FeIr2Ge (iron iridium germanide) (space group Fm-3m, cubic) by PET-OMat-S (machine-learned potential) -> cell volume (16 atoms) 224.5 Å³, volume per atom 14.03 Å³
ZrPd2O6 (zirconium palladium oxide) (space group P-31m, trigonal) by HSE06 -> volume of the conventional unit cell 100.2 Å³, number of atoms in the cell 9, volume per atom 11.13 Å³
intermetallic PdCo2PtSn2 (space group P3m1, trigonal) by r²SCAN -> unit-cell volume (6 atoms) 94.83 Å³
LaCo2As2 (lanthanum cobalt arsenide) (space group I4/mmm, tetragonal) by PBEsol -> unit cell volume (Z = 2) 166.2 Å³, volume per atom 16.62 Å³
Bi3O4At (space group P4/mmm, tetragonal) by PBEsol -> unit cell volume (Z = 1) 153.8 Å³, volume per atom 19.23 Å³
Gd3O (gadolinium oxide) (space group P6322, hexagonal) by optPBE-vdW -> unit-cell volume (8 atoms) 194.7 Å³, volume per atom 24.34 Å³
intermetallic Y2Ni2Ga (space group Immm, orthorhombic) by PET-OMat-S (machine-learned potential) -> unit cell volume (10 atoms) 186.1 Å³
Ba3GeSe4 (space group P4/mmm, tetragonal) by HSE06 -> cell volume V (8 atoms) 267.5 Å³
HoTaN2 (holmium tantalum nitride) (space group Pnma, orthorhombic) by r²SCAN -> unit cell volume (Z = 4) 197.8 Å³
BaLuFe4O7 (barium lutetium iron oxide) (space group I-4, tetragonal) by PBEsol -> cell volume V 341.9 Å³, number of formula units Z 2
Sn2SSe3 (space group P-3m1, trigonal) by r2SCAN+D3(BJ) -> cell volume V 294.4 Å³, number of formula units Z 2
NbAs2 (niobium arsenide) (space group C2/m, monoclinic) by r²SCAN -> unit cell volume (12 atoms) 218.6 Å³
NiP2 (nickel phosphide) (space group P21/c, monoclinic) by PBEsol -> volume of the conventional unit cell (Z = 4) 164.2 Å³, volume per atom 13.69 Å³
TaHfCN (space group R3m, rhombohedral) by SevenNet-0 (machine-learned potential) -> cell volume V (hexagonal axes, 12 atoms) 138.7 Å³
A15 Nb3Sn (space group Pm-3n, cubic) by r2SCAN+SOC -> volume of the unit cell (Z = 2) 149.2 Å³
rock-salt ScN (space group Fm-3m, cubic) by PBE -> unit cell volume (8 atoms) 91.76 Å³
IrWO5 (iridium tungsten oxide) (space group Amm2, orthorhombic) by PBE -> unit cell volume 187.8 Å³, number of formula units Z 2
Ag2B2Se3S (space group P1, triclinic) by PBEsol -> volume of the unit cell (8 atoms) 163.4 Å³, volume per atom 20.42 Å³
KNa2VO4 (potassium sodium vanadium oxide) (space group I-42m, tetragonal) by HSE06 -> cell volume (16 atoms) 243.9 Å³
Be2CdHgSe4 (beryllium cadmium mercury selenide) (space group I-4, tetragonal) by PET-OMat-S+D3(BJ) (machine-learned potential) -> cell volume V 349.7 Å³, number of atoms in the cell 16
LiSc12(NH)(NH2)5F30 (space group P1, triclinic) by r²SCAN -> unit cell volume (60 atoms) 721.2 Å³
CuHg2GaSe3S (space group Cm, monoclinic) by PET-OMat-S (machine-learned potential) -> unit-cell volume 407.7 Å³, number of atoms in the cell 16
MnAs2F12 (space group I-42d) by PBE+U -> volume of the unit cell (Z = 4) 919.2 Å³
TiMoN2 (titanium molybdenum nitride) (space group Cc, monoclinic) by PBEsol -> unit cell volume (32 atoms) 308.1 Å³